Hg4TaCl6 (Cmcm)
functional: r²SCAN+rVV10
minimum directional plasma frequency: 0.24 eV
free-carrier plasma frequency along the direction where it is highest: 6.46 eV
rms Fermi velocity: 15.13 10⁵ m/s
ρλ product: 48.3 10⁻¹⁶ Ω m²
ρλ along the best axis: 18.0 10⁻¹⁶ Ω m²
transport spin polarisation Pt (negative for minority spin): 0.0 %

LiHfSiAs (P4/nmm)
functional: r²SCAN
minimum directional plasma frequency: 1.60 eV
free-carrier plasma frequency along the direction where it is highest: 4.31 eV
rms Fermi velocity: 7.38 10⁵ m/s
ρλ product: 28.8 10⁻¹⁶ Ω m²
ρλ along the best axis: 21.1 10⁻¹⁶ Ω m²
product of bulk resistivity and mean free path along the least favourable axis: 104.4 10⁻¹⁶ Ω m²

Y₆C₃I₇ (Cm)
functional: GGA-PBE
minimum directional plasma frequency: 0.10 eV
free-carrier plasma frequency along the direction where it is highest: 1.94 eV
rms Fermi velocity: 2.79 10⁵ m/s
ρλ product: 118.1 10⁻¹⁶ Ω m²
ρλ along the best axis: 40.2 10⁻¹⁶ Ω m²
transport spin polarisation Pt (negative for minority spin): 0.0 %

Cs₃Rh₆Bi₂As₄ (I4/mmm)
functional: r²SCAN
minimum directional plasma frequency: 1.08 eV
free-carrier plasma frequency along the direction where it is highest: 3.65 eV
ρλ product: 30.2 10⁻¹⁶ Ω m²
product of bulk resistivity and mean free path along the least favourable axis: 228.2 10⁻¹⁶ Ω m²
rms Fermi velocity: 5.57 10⁵ m/s
intermediate plasma frequency ωp normalized to the smallest ωp: 3.4